Calculated properties

We ran MACE-MPA-0 (machine-learned potential) on GaScCdSe₂Te₂ (C2, #5) and found that its unit cell volume (14 atoms) is 457.2 Å³.
When La12Rh6Sn (Im-3) is calculated with DFT (r2SCAN), the cell volume V (38 atoms) is 1116 Å³.
When Tl₂BaS₂ (R3̄m, #166) is calculated with r2SCAN+rVV10+SOC, the unit-cell volume (hexagonal axes, Z = 3) is 458.5 Å³.
When Sc3AlN4 (P-6m2) is calculated with DFT (LDA), the volume of the unit cell (8 atoms) is 96.78 Å³.
We ran CHGNet 0.3.0+D3(BJ) (machine-learned potential) on InAlN2 (R-3m) and found that its volume of the conventional unit cell (hexagonal axes) is 126.3 Å³ and its number of formula units Z is 3.
When NbHf₂CN₂ (I4/mmm, #139) is calculated with SCAN, the unit cell volume is 136.4 Å³ and the number of atoms in the cell is 12.
When CsCl-type HgCa is calculated with DFT (LDA), the cell volume (2 atoms) is 49.09 Å³ and the volume per atom is 24.55 Å³.
We ran DFT (r2SCAN) on MnCoTe₂ (P3̄m1, #164) and found that its volume of the unit cell is 85.72 Å³ and its number of atoms in the cell is 4.
We ran MACE-MPA-0 (machine-learned potential) on CdLuCsSe₃ (Cmcm, #63) and found that its cell volume V (24 atoms) is 768.6 Å³.
When LaSCl (Pnma) is calculated with DFT (r2SCAN), the conventional cell volume (12 atoms) is 288.8 Å³.
When Li8SiO6 (P63cm) is calculated with rigid-ion Morse (force field), the unit-cell volume (30 atoms) is 277.6 Å³ and the volume per atom is 9.252 Å³.
When Ba₂SbGeAs (P2₁/m, #11) is calculated with DFT (r2SCAN), the volume of the conventional unit cell (10 atoms) is 344.5 Å³.
We ran SevenNet-l3i5 (machine-learned potential) on Sc₂CAs (P6₃/mmc, #194) and found that its unit cell volume (Z = 2) is 130.5 Å³.
When orthorhombic zinc tin nitride (Pna2₁, #33) is calculated with r2SCAN+rVV10, the cell volume (Z = 4) is 214.2 Å³.
We ran DFT (r2SCAN) on B₂CSe (I4̄2d, #122) and found that its volume of the unit cell is 157.6 Å³, its number of formula units Z is 4 and its volume per atom is 9.850 Å³.
When Ru₄Sr₂Si₂AsP (Amm2, #38) is calculated with PET-OMat-S (machine-learned potential), the unit cell volume (20 atoms) is 373.8 Å³.
When Ba3SiS3O2 (Cmm2) is calculated with SevenNet-0+D3(BJ) (machine-learned potential), the conventional cell volume is 455.2 Å³, the number of atoms in the cell is 18 and the volume per atom is 25.29 Å³.
When Hg2SSe (P1) is calculated with Stillinger-Weber (force field), the unit-cell volume is 212.6 Å³ and the number of formula units Z is 2.
When HgCuPbAgTe₄ (I4̄, #82) is calculated with r2SCAN+rVV10, the cell volume V is 516.3 Å³ and the number of formula units Z is 2.
We ran PET-OMat-S (machine-learned potential) on TiPd2In (P63/mmc) and found that its cell volume V (8 atoms) is 142.0 Å³ and its volume per atom is 17.75 Å³.
When TlLiF₄ (I4₁/a, #88) is calculated with r2SCAN+U, the volume of the conventional unit cell (24 atoms) is 282.5 Å³.
We ran r2SCAN+U on ZnCoCrO4 (P-4m2) and found that its unit-cell volume is 275.8 Å³ and its number of formula units Z is 4.
We ran DFT (LDA) on Ge2Al2S5 (P-3m1) and found that its volume of the conventional unit cell is 162.2 Å³ and its number of atoms in the cell is 9.
When GeSiO₄ (I4̄m2, #119) is calculated with DFT (PBEsol), the cell volume V is 116.1 Å³ and the number of formula units Z is 2.